Task: estimate the r²SCAN+U result for vanadium dichloride (Pmma).
Answer: total magnetic moment 0.00 μB per formula unit

Q: What does r²SCAN+U give for ABW-type FeCsSiO$_{4}$?
A: The total magnetic moment is 0.00 μB per formula unit.

Q: What does r²SCAN give for Sn$_{2}$AgSb$_{3}$ (Cc)?
A: The total magnetic moment is 0.00 μB per formula unit.

Q: What does r²SCAN+U give for Mn2VF6 (R3)?
A: The total magnetic moment is 7.00 μB per formula unit.

Q: What does r²SCAN+D4 give for Y$_{2}$SbS$_{3}$I$_{3}$ (P2$_{1}$/m)?
A: The total magnetic moment is 0.00 μB per formula unit.

Q: What does r²SCAN give for Co$_{4}$Mn (I4/mmm)?
A: The total magnetic moment is 11.02 μB per formula unit.

Task: estimate the GGA-PBEsol result for Ti$_{6}$ScB$_{4}$N$_{5}$ (R3m).
Answer: total magnetic moment 0.00 μB per formula unit

Q: What does GGA-PBEsol give for NbTiO$_{4}$ (I$\bar{4}$m2)?
A: The total magnetic moment is 0.56 μB per formula unit.